According to DFT (PBEsol), Ti2C (P-3m1) has a density of states within about 0.2 eV of the Fermi energy of 0.759 states/eV per atom, an avg. Fermi velocity v_F of 2.461 10⁵ m/s, a ħω_p (directional average) of 3.369 eV, a Drude ħω_p (ab-plane component) of 3.732 eV, an ω_p ∥ c of 2.489 eV and a ρ_0λ averaged over transport directions of 14.29 10⁻¹⁶ Ω m².
According to DFT (r2SCAN), La3Co4Ge4 (C2/m) has a density of states at the Fermi level of 0.43 per eV per atom.
According to r2SCAN shifted to the HSE06 gap, KNaTlF5 (C2/c) has a refractive index (589 nm, 5° from c) of 1.44, a real part of the refractive index for E ∥ b at 589 nm of 1.46 and a refractive index at 589 nm nearly normal to the bc plane of 1.47.
According to r2SCAN+rVV10, amorphous Si95Li5 oxide (remark: a learned potential made the glass) has a Cahill–Pohl κ_min at 300 K of 1.0 W/m-K, a high-temperature limit of the Cahill-Pohl minimum thermal conductivity of 1.2 W/m-K, a speed of sound (longitudinal) of 5.74 km s⁻¹ and a v_T of 3.55 km s⁻¹.
At the r2SCAN with HSE06 band edges level, Mg on Sc's site in CuScHfS4 (Imma) (in the growth that favours it most) shows an energy of defect formation with the Fermi level at the gap centre of 0.33 eV.
At the DFT (r2SCAN) level, DyMgPd (P-62m) shows a closest Mg–Pd contact distance of 2.71 angstrom and a closest Dy–Pd contact distance of 3.01 angstrom.
According to DFT (r2SCAN), ScGaN2 (Cm) has a density ρ of 5.620 g/cc, an average distance from each atom to its closest neighbor of 2.118 angstrom, an a of 13.44 angstrom, a lattice parameter b of 3.119 angstrom, a lattice constant c of 6.204 angstrom and a cell angle beta (conventional cell) of 103.4 °.
At the DFT (r2SCAN) level, the (0001) surface of Mg2SiO4 (P-3m1) (ending in half a plane of Mg over O) shows an E_surf of 2.07 J m⁻².
At the hybrid DFT (HSE06) level, BH3Se (Pmc21) shows a computed VBM–CBM gap of 5.51 eV.
According to r2SCAN with HSE06 band edges, Zr on La's site in BaLa2In2O7 (P42/mnm) has a (+1/-1) level relative to the valence band maximum of 3.66 eV and a (+1/-1) level's depth below the conduction band minimum of 0.42 eV.
At the DFT (r2SCAN) level, Ba6AgAu2 (Pnnm) shows a density of states at the Fermi level of 0.67 per eV per atom.
At the G0W0 from r2SCAN level, FeSbO4 (Cmmm) (start: r²SCAN) shows a fundamental gap from single-shot GW on top of r²SCAN of 3.03 eV, a smallest direct QP gap between same-spin bands from single-shot GW on r2SCAN of 3.03 eV, a spin splitting of the conduction band edge (r2SCAN+G0W0) of 0.00 eV and an energy separation between the spin-up and spin-down valence band maxima in single-shot GW starting from r2SCAN of 0.00 eV.
According to AM05, Cs2AgCl(001) (Cmcm) (thickness t = 14.6 Å) (remark: doubtful: it includes the strain energy of another functional's geometry) has an E_surf of 0.23 J m⁻².
At the r2SCAN+rVV10 level, C16H12ClNO2S (Cc) shows an abs(C_Q) for S of 26.4 MHz, a highest S NQR frequency of 13.8 MHz, a chlorine electric field gradient (V_zz) of 35.9 ×10²¹ V/m², a Cl-site field-gradient asymmetry parameter of 0.15, an abs(C_Q) for Cl of 70.8 MHz and a highest Cl NQR frequency of 35.6 MHz.
According to DFT (r2SCAN), YCu2Al2 (I4/mmm) has a shear modulus G of 49.8 GPa, a Young's modulus of elasticity of 129 GPa, a Poisson's ratio σ of 0.29, a density ρ of 5.25 g/cc, a bulk modulus −V(∂P/∂V) of 103 GPa and an elastic anisotropy (universal index) of 0.40.
According to DFT (r2SCAN), La8CoRh2Ir (P2/m) has a density ρ of 6.66 g/cc.
According to DFT (r2SCAN), Zr3Fe5Co3Al (R3m) has a magnetization M of 1.09 μB/atom.
At the DFT (r2SCAN) level, Hg4In3 (P-1) shows a volume of 26.4 Å3/atom.
At the DFT (r2SCAN) level, Ag2Hg2Te3O12 (P21/c) shows a splitting of the top two valence bands of 0.00 eV.
According to rVV10, AgGaTe2 (P3m1) has a formation enthalpy of 0.04 eV/atom. In experiments on AgGaTe2 (I-42d), the formation enthalpy is -140.2 kJ/mol.
According to DFT (r2SCAN), CoIr2Ge4 (C2/m) has an interband part of Im ε(ω) at a photon energy of 3 eV of 15 and an interband part of Im ε(ω) at a photon energy of 5 eV of 13.
At the DFT (r2SCAN) level, Sc2Mg3 (P4/mmm) shows a density of states at the Fermi level of 0.63 per eV per atom.
According to r2SCAN+rVV10, SnF4 (I4/mmm) (at a temperature of 300 K) has a phonon frequency below which 50% of the heat is carried of 81 1/cm and a phonon frequency below which 90% of the heat is carried of 194 1/cm.
At the hybrid DFT (HSE06) level, a vacancy of O next to a vacancy of Ti in anatase TiO2 (I41/amd) (remark: the host may rearrange around v_O–v_Ti(+2); a lower state of v_O–v_Ti(+2) may be missing; the host may rearrange around v_Ti(0)) shows an E_bind for Va_O^{+2} + Va_Ti^{0} -> (Va_O-Va_Ti)^{+2} (energy released on pairing) of 0.25 eV.
At the DFT (r2SCAN) level, CaRuO4F (C2/m) shows a largest spin magnetic moment in an atom-centered sphere of 0.36 μ_B.
At the DFT (r2SCAN) level, La2Ce2O5Se2 (I4/mmm) shows a formation enthalpy of -3.26 eV/atom.
At the r2SCAN+U+rVV10 level, V(BF4)2 (C2/m) shows a computed VBM–CBM gap of 3.75 eV.
At the r2SCAN with HSE06 band edges level, Zr on Y's site in tetragonal YOF (P4/nmm) shows a zero-phonon line for hole capture in charge state 0 of 5.12 eV, a reorganisation energy λ for hole capture by a centre of charge 0 of 1.28 eV, an avg. phonon energy (h⁺ capture at q = 0) of 64 meV, a Huang–Rhys factor (lower bound) for hole capture in the 0 charge state of 20.0, a classical energy barrier for hole capture by multiphonon emission at charge 0 of 2.90 eV and a PL peak position for radiative hole capture by the 0 charge state of 3.85 eV.
At the MACE-MPA-0 (machine-learned potential) level, BaSr3Mg2P4 (Cm) shows a formation enthalpy of -0.99 eV/atom.
According to PET-OMat-S (machine-learned potential), Co3PdSi4 (R3) (remark: without LO-TO splitting) has a highest optical phonon frequency at Γ of 394 1/cm.
At the DFT (r2SCAN) level, YIr2Ga2 (I4/mmm) shows a plasma energy of 5.40 eV, an rms electron group velocity at E_F of 5.66 ×10⁵ m/s, a bulk resistivity × electron mean free path of 10.1 ×10⁻¹⁶ Ω m², a minimum plasma frequency of 4.99 eV, a maximum plasma frequency of 5.59 eV and a ρ × λ (best axis) of 9.51 ×10⁻¹⁶ Ω m².
According to DFT (r2SCAN), Hf3Co2Ru (P4/mmm) has a volume scaling exponent of the magnetic moment of 1.50 and a bulk modulus −V(∂P/∂V) of 168 GPa.